First-principles data

With r2SCAN, we obtain for hexagonal MoRhP₂ (P6₃/mmc) a reflectance (450 nm) of 52 %, a reflectance (550 nm) of 53 %, a reflectance (633 nm) of 49 % and a reflectance (650 nm) of 48 %.
Calculations on the Nb₀.₇Y₀.₃O₂.₂/InGaAs₂ interface with dielectric-dependent PBE0 (remark: a learned potential made the glass; this method failed its lab check) yield a computed insulator gap of 5.370 eV.
With r2SCAN with HSE06's shift, we obtain for amorphous Te₀.₆₅Ge₀.₂S₀.₁₅ (remark: a learned potential made the glass) a refractive index at 1550 nm of 3.936.
Calculations on Li3MnRhO6 (C2) with r2SCAN+U yield a mean spins with what they induce (Mn) of 3 μB and a mean spins with what they induce (Rh) of 2 μB.
With PBEsol, we obtain for trigonal Ti₂SiMoC₄ (P3m1) (under biaxial strain of -1% in the (0001) plane) a density of states within about 0.4 eV of the Fermi level of 0.378 states/eV per atom, an energy relative to the unstrained cell of 2.393 meV/atom and a mean in-plane stress, positive in tension of -3.164 GPa.
Calculations on rhombohedral Mg₃Sc₆Hf₂Te₁₆ (R3m) with r2SCAN+rVV10 yield a density of 5.33 g/cm³ and a cohesive energy of 4.33 eV/atom.
With SCAN, we obtain for tetragonal Nb₃WFe₂ (P4/mmm) (treated as non-magnetic) a density of states within about 0.4 eV of the Fermi level of 0.982 states/eV per atom.
With r2SCAN, we obtain for the (101̄0) surface of hexagonal BaGdZn₃GaO₇ (P6₃mc) (terminated by half a layer of O, with BaGdZn beneath) a moment within spheres of topmost atoms (Gd) of 6.78 μB.
Calculations on monoclinic NdBiO₄ (P2/c) with r2SCAN shifted to the HSE06 gap (remark: 4f levels left out) yield a computed onset above band gap of 0.10 eV, an onset of direct absorption at 10 per μm of 2.95 eV, a direct absorption at 589 nm of 0.00 per μm and an efficiency of an ideal solar cell 0.5 μm thick by direct absorption of 15.6 %.
Calculations on hole carriers in monoclinic GaAl₂As₃ (Cc) with HSE06 + SOC yield a Seebeck coefficient at 900 K (doping 1e+18 per cm³) of 660 μV/K, a Seebeck coefficient at 900 K (doping 1e+19 per cm³) of 462 μV/K, a Seebeck coefficient at 900 K (doping 1e+20 per cm³) of 271 μV/K and a Seebeck coefficient at 900 K (doping 1e+21 per cm³) of 118 μV/K.
Calculations on rhombohedral GdCuO₃ (R3̄c) with r2SCAN yield a hole mass (in the ab plane) of 0.68 m_e and a hole mass (along c) of 0.94 m_e.
Calculations on monoclinic Ba₄Bi₂O (P2₁/m) with r2SCAN+rVV10 yield an electrons per atom (filled shells, O 2p) of 5.2 and a band centre from the valence band top (filled shells, O 2p) of -3.16 eV.
Calculations on rhombohedral Mn₃Ni₄Zn (R3̄m) with r2SCAN yield a mean Bader basin volume (Mn) of 11.0 Å³, a mean Bader basin volume (Ni) of 13.2 Å³ and a mean Bader basin volume (Zn) of 11.7 Å³.
Calculations on trigonal RbHgGaF₆ (P312) with HISS+SOC yield a computed band gap of 6.02 eV.
Calculations on zincospiroffite (Zn₂Te₃O₈) with r2SCAN yield a density of 5.54 g/cm³, an energy above competing phases of -16 meV/atom and a cohesive energy of 3.77 eV/atom.
Calculations on tetragonal MgCoSn (P4/nmm) with r2SCAN yield a Curie Weiss temperature of -295 K.
Calculations on trigonal TiMoSi₃C₅ (P3m1) (under biaxial strain of -1% in the (0001) plane) with HSE06 yield a density of states within about 0.2 eV of the Fermi level of 0.224 states/eV per atom.
With r2SCAN, we obtain for tetragonal Pt₂NiGa (P4/mmm) a lowest optical phonon at the zone centre (negative if imaginary) of 72.56 cm⁻¹.
With LDA, we obtain for CsSnI3 (Pnma) (remark: it relaxed far from the starting structure) a formation energy of -0.94 eV per atom.
Calculations on K2AuTlO (P21/m) with r2SCAN+rVV10 yield a mean Bader charge (K) of 0.79 e, a mean Bader charge (Au) of -0.75 e, a mean Bader charge (Tl) of 0.46 e and a mean Bader charge (O) of -1.30 e.
Calculations on orthorhombic strontium digallide (Imma) with r2SCAN yield a reflectance (450 nm) of 62 %, a reflectance (550 nm) of 58 %, a reflectance (633 nm) of 54 % and a reflectance (650 nm) of 54 %.
With PBEsol, we obtain for TaNb5Te8 (Pm) a density of states within about 0.4 eV of the Fermi level of 0.423 states/eV per atom and an energy of mixing from Nb3Te4 and Ta3Te4 in the P63/m structure of -0.987 meV/atom.
With r2SCAN+U, we obtain for HfV2O6 (C2/m) (at 600 K) a lattice thermal conductivity within one 100 nm grain (a) of 2.3 W/(m K), a lattice thermal conductivity within one 100 nm grain (b) of 3.7 W/(m K) and a lattice thermal conductivity within one 100 nm grain (c) of 3.0 W/(m K).
With r2SCAN+rVV10, we obtain for monoclinic K₂MnNp₂Se₆ (C2/m) a mean electron effective mass of 28.00 electron masses.
With r2SCAN + SOC, we obtain for free carriers (electrons) in delafossite SmCuO₂ a highest power factor over relaxation time (300 K) of 12 ×10¹⁰ W/(m K² s), a highest power factor over relaxation time (600 K) of 31 ×10¹⁰ W/(m K² s) and a highest power factor over relaxation time (900 K) of 57 ×10¹⁰ W/(m K² s).
Calculations on tetragonal NiInSn (I4/mmm) with r2SCAN+rVV10 yield a density of states within about 0.2 eV of the Fermi level of 0.345 states/eV per atom.
Calculations on monoclinic Sc₂HfZrAs₄ (P2/m) with r2SCAN yield a nearest neighbours (Hf–As) of 2.71 Å, a nearest neighbours (Sc–As) of 2.71 Å and a nearest neighbours (Zr–As) of 2.73 Å.
With r2SCAN with HSE06 band edges, we obtain for a germanium-for-phosphorus substitution (Ge_P) in orthorhombic LaSi₂P₆ (Cmc2₁) (4a site (0, 0.08, 0.72), most favorable growth conditions for the defect) a formation energy with Fermi level in mid gap of 0.22 eV.
With PBEsol, we obtain for orthorhombic CaCu₂O₃ (Pmmn) (+1% biaxial strain in (001), no Poisson relaxation) a density of states within about 0.4 eV of the Fermi level of 0.288 states/eV per atom, an energy relative to the unstrained cell of 1.838 meV/atom and a mean in-plane stress, positive in tension of 2.351 GPa.
With PBEsol, we obtain for MnAu2Ag (I-4m2) a longitudinal speed of sound in a polycrystal of 3.724 km/s, a transverse speed of sound in a polycrystal of 1.662 km/s and an elastic Debye temperature of 220.6 K.
Calculations on monoclinic TlPb₃Br₇ (C2/m) with HSE06 yield a computed band gap of 3.35 eV.
Calculations on EuOBr (P4/nmm) with r2SCAN+rVV10 yield a spin polarisation of current of 100 %.